Calculated properties

According to r²SCAN, tetragonal MoTi2 (I4/mmm) has a volume of 17 Å³/atom.
According to r²SCAN, rhombohedral ZnIrNiSr (R3m) has a bulk modulus of 84 GPa.
According to HSE06+D3(BJ), rhombohedral HfAl2N2 (R-3m) (in the unit cell of Sc2HfN2) has a theoretical band gap of 0.0 eV.
At the r2SCAN+U level, monoclinic CuAt2O6 (P21) shows a largest spin moment within a sphere of 0.72 μB and a best other order less best altermagnet of -1.1 meV per magnetic atom.